Simulation summary

r2SCAN run on ZnAg2O4 [Fddd] finished: shear modulus = 24 GPa, elastic modulus (E) = 67 GPa
r2SCAN run on Ga8Fe4La [I4/mmm] finished: shear modulus = 59.2 GPa, elastic modulus (E) = 148 GPa, Poisson coefficient = 0.25, volumetric mass density = 7.63 g/cm³, bulk modulus = 98.6 GPa, universal elastic anisotropy index = 0.16
r2SCAN run on CuPt4Pd2 [C2/m] finished: shear modulus = 64.0 GPa, elastic modulus (E) = 176 GPa, Poisson coefficient = 0.37, volumetric mass density = 17.1 g/cm³, bulk modulus = 230 GPa, universal elastic anisotropy index = 0.69
r²SCAN+U run on HfNiF6 [R-3] finished: shear modulus = 26.6 GPa, elastic modulus (E) = 50.2 GPa, Poisson coefficient = -0.06, volumetric mass density = 5.15 g/cm³, bulk modulus = 10.0 GPa, universal elastic anisotropy index = 4.6